Simulation summary

## BaMgZnGa2 [No. 22]
DFT-r2SCAN results
volume: 23.7 Å³ per atom

## TaV2CN2 [No. 8]
DFT-PBEsol results
longitudinal speed of sound in a polycrystal: 8.013 km/s
transverse speed of sound in a polycrystal: 4.688 km/s
elastic Debye temperature: 733.3 K